DFT results

We ran r²SCAN on Ru2GdCP (No. 63) and found that its ΔE_hull is 0.0 meV atom⁻¹, its E_coh is 6.28 eV per atom, its density of states at the Fermi energy is 0.32 per eV per atom, its unenhanced Sommerfeld coefficient γ is 3.80 mJ/(mol K²) and its ρ is 9.08 g/cm³.
When BeFe2W (No. 225) is calculated with r²SCAN, the ΔE_hull is 225 meV atom⁻¹, the E_coh is 5.17 eV per atom, the density of states at the Fermi energy is 0.34 per eV per atom, the unenhanced Sommerfeld coefficient γ is 3.24 mJ/(mol K²), the ρ is 10.79 g/cm³ and the energy of formation including the spin-orbit interaction is 0.113 eV per atom.